{"compound": "C10H15N3O8", "space_group": "#1", "method": "r2SCAN+rVV10", "energy above hull [meV/atom]": 161, "cohesive energy [eV/atom]": 4.73, "density [g/cm³]": 1.70}
{"compound": "Ta3Te8W", "space_group": "#187", "method": "SCAN", "remark": "doubtful: it includes the strain energy of another functional's geometry", "formation energy [eV per atom]": -0.24}
{"compound": "Te2Th", "space_group": "#164", "method": "r2SCAN+rVV10", "net magnetic moment [μB per atom]": 0.00}
{"compound": "amorphous W25O75", "system": "F(O) defect, averaged over sites", "method": "hybrid DFT (HSE06)", "remark": "this method failed its lab check; a learned potential made the glass", "transition level above valence band (+1/0) [eV]": 3.45, "transition level below conduction band (+1/0) [eV]": 0.31}
{"compound": "MgN2Si", "space_group": "#33", "system": "temperature: 300", "method": "Boltzmann equation in PET-MAD, on a structure that the potential relaxed and DFT didn't", "share of the lattice thermal conductivity that is tunnelling between modes at 300 K by the Boltzmann equation in a learned potential [%]": 0.66, "share of the heat-carrying phonons' scattering that is by four-phonon collisions at 300 K by the Boltzmann equation in a learned potential [%]": 2.3, "free path beyond which half of the heat is carried at 300 K by the Boltzmann equation in a learned potential [nm]": 186.3, "lattice thermal conductivity along a at 300 K by the Boltzmann equation in a learned potential [W/(m K)]": 47.51, "lattice thermal conductivity along b at 300 K by the Boltzmann equation in a learned potential [W/(m K)]": 51.13, "lattice thermal conductivity along c at 300 K by the Boltzmann equation in a learned potential [W/(m K)]": 51.86}
{"compound": "Ni2PtGe", "space_group": "I4/mcm", "method": "DFT (r2SCAN)", "states at the Fermi level [per eV per atom]": 0.36}
{"compound": "InNi5Zn4", "space_group": "#123", "method": "DFT (r2SCAN)", "mean Bader basin volume (Ni) [Å³]": 12.4, "mean Bader basin volume (Zn) [Å³]": 11.3, "mean Bader basin volume (In) [Å³]": 15.9}
{"compound": "Y2(CN2)3", "space_group": "C2/m", "system": "interstitial N", "method": "r2SCAN with HSE06 band edges", "remark": "further charges may be stable", "emission width at 300 K (hole capture at charge -1) [eV]": 0.62}
{"compound": "crystalline NbTiN2 on amorphous ZrO2", "method": "r2SCAN with HSE06 band edges", "remark": "a learned potential made the glass; doubtful", "hole barrier [eV]": 4.267}
{"compound": "TlGa5I6", "space_group": "C2/m", "method": "r2SCAN+rVV10", "energy above hull [meV/atom]": 117, "cohesive energy [eV/atom]": 2.52, "density [g/cm³]": 5.11, "formation energy with spin-orbit coupling [eV/atom]": -0.315}
{"compound": "Ag8Al", "space_group": "I4/mmm", "system": "on the lattice of Ag8Pb", "method": "DFT (PBEsol)", "remark": "doubtful", "density of states within about 0.2 eV of the Fermi level [states/eV per atom]": 0.323}
{"compound": "AgCuGaInTe4", "space_group": "#82", "system": "In(Ga) defect, in the growth limit that most favours this defect", "method": "r2SCAN+rVV10 with HSE06 band edges", "formation energy with Fermi level at valence band top (charge 0) [eV]": 0.04}
{"compound": "AlSb(110)/monoclinic Al2O3(100) heterostructure", "method": "r2SCAN+rVV10 with HSE06 band edges", "valence offset (film less substrate) [eV]": 2.76, "conduction offset (film less substrate) [eV]": -2.32}
{"compound": "Si2N2O(110) (sinoite structure)/TiAl(101) interface", "method": "r2SCAN+rVV10", "remark": "this method failed its lab check", "work of separation [J/m²]": 2.32, "work of adhesion (at most twice the metal's surface energy) [J/m²]": 2.32, "contact angle [degrees]": 82}
{"compound": "Al6O16Sr4W", "space_group": "#217", "method": "DFT (r2SCAN)", "bulk modulus [GPa]": 86}
{"compound": "KPu2Cl7", "space_group": "Cmmm", "method": "r2SCAN+U", "band centre from the valence band top (filled shells, Cl 3p) [eV]": -2.60}
{"compound": "S7SeSn3Zr", "space_group": "#156", "system": "+3.38% [11-20]/[1-100] shear strain", "method": "HSE06+D3(BJ)", "calculated smallest direct gap [eV]": 1.651, "energy relative to the unstrained cell [meV/atom]": 4.267, "shear stress [GPa]": 1.838}
{"compound": "AgAsBa", "space_group": "#194", "method": "r2SCAN + spin-orbit coupling", "remark": "The undoped crystal's own electrons and holes change the coefficient by 10 μV/K or more up to 10¹⁸ per cm³ at 600 K and up to 10¹⁹ at 900 K, and the second set's often at heavier doping and lower temperature too. Those values hang on the gap, and on giving electrons and holes the same relaxation time. r2SCAN usually makes a gap too narrow. HSE06 gives these bands a gap of 0.65 eV", "undoped Seebeck coefficient with scattering by density of states (300 K) [μV/K]": -345, "undoped Seebeck coefficient with scattering by density of states (900 K) [μV/K]": 114}
{"compound": "GaLaMg", "space_group": "#189", "system": "mobile electrons", "method": "r2SCAN + spin-orbit coupling", "remark": "The undoped crystal's own electrons and holes change the coefficient by 10 μV/K or more up to 10²¹ per cm³ at 300 K, up to 10²¹ at 600 K and up to 10²¹ at 900 K, and the second set's often at heavier doping and lower temperature too. Those values hang on the overlap, and on giving electrons and holes the same relaxation time. r2SCAN can close a real gap. HSE06 gives these bands no gap", "Seebeck coefficient at 300 K (doping 1e+18 per cm³) [μV/K]": -25, "Seebeck coefficient at 300 K (doping 1e+19 per cm³) [μV/K]": -26, "Seebeck coefficient at 300 K (doping 1e+20 per cm³) [μV/K]": -34, "Seebeck coefficient at 300 K (doping 1e+21 per cm³) [μV/K]": -45}
{"compound": "cubic O3Y2", "space_group": "#206", "system": "H(i)–Ge(Y) complex", "method": "hybrid DFT (HSE06)", "metastable transition level above valence band (+2/+1) [eV]": 3.81, "metastable transition level below conduction band (+2/+1) [eV]": 1.84, "metastable transition level above valence band (+1/0) [eV]": 2.64, "metastable transition level below conduction band (+1/0) [eV]": 3.02, "metastable transition level above valence band (0/-1) [eV]": 4.74, "metastable transition level below conduction band (0/-1) [eV]": 0.92}
{"compound": "As4HfPd4Ti2", "space_group": "#6", "method": "r2SCAN + spin-orbit coupling", "remark": "The undoped crystal's own electrons and holes change the coefficient by 10 μV/K or more up to 10²⁰ per cm³ at 300 K, up to 10²¹ at 600 K and up to 10²¹ at 900 K, and the second set's often at heavier doping and lower temperature too. Those values, of which some even have their sign reversed, hang on the overlap, and on giving electrons and holes the same relaxation time. r2SCAN can close a real gap. HSE06 gives these bands no gap", "undoped carriers of each sign (300 K) [per cm³]": 2.1e+20, "undoped carriers of each sign (600 K) [per cm³]": 3.6e+20, "undoped carriers of each sign (900 K) [per cm³]": 5.8e+20}
{"compound": "CdCsNdTe3", "space_group": "#63", "method": "r2SCAN and r2SCAN+rVV10", "static dielectric constant": 12.0}
{"compound": "K3CePa3Se8", "space_group": "R-3m", "method": "r2SCAN+rVV10", "net magnetic moment [μB per atom]": 0.40}
{"compound": "Br5ClHfIn2", "space_group": "#107", "method": "r2SCAN+rVV10", "hole mass (in the ab plane) [m_e]": 1.4, "hole mass (along c) [m_e]": 0.53}
{"compound": "Cd4Mg2S3Se3", "space_group": "#8", "method": "hybrid DFT (HSE06)", "remark": "without LO-TO splitting", "highest zone-center phonon frequency [cm⁻¹]": 294}
{"compound": "Mo2S3Te5V2", "space_group": "#156", "method": "vdW-DF2", "calculated band gap [eV]": 0.00}
{"compound": "AlMgPt", "space_group": "#194", "method": "WC+SOC", "density of states within about 0.4 eV of the Fermi level [states/eV per atom]": 0.315}
{"compound": "CrRb2Se2", "space_group": "#72", "method": "r2SCAN+rVV10", "nearest neighbours (Cr–Se) [Å]": 2.52, "nearest neighbours (Rb–Se) [Å]": 3.44}
{"compound": "VNi2Ga on ZnSe(001)", "method": "r2SCAN with HSE06 band edges", "remark": "this method failed its lab check", "electron barrier [eV]": 0.64, "hole barrier [eV]": 1.65}
{"compound": "CsTmMnBr6", "space_group": "P312", "method": "r2SCAN+U+rVV10", "site moments without 4f moments (Mn) [μB]": 4.57}
{"compound": "BeZnSi2P4", "space_group": "I-42m", "method": "DFT (r2SCAN)", "net magnetic moment [μB per atom]": 0.00}
{"compound": "CaSi2O5", "space_group": "P-1", "system": "at 300 K", "method": "DFT (r2SCAN)", "lattice thermal conductivity [W/(m K)]": 6.7, "isotopically pure lattice thermal conductivity [W/(m K)]": 6.8, "lattice thermal conductivity in 100 nm grains [W/(m K)]": 4.8, "lattice thermal diffusivity [mm²/s]": 2.6, "isochoric heat capacity [MJ/(m³ K)]": 2.56, "heat capacity weighted anharmonic linewidth percent of frequency": 1.3}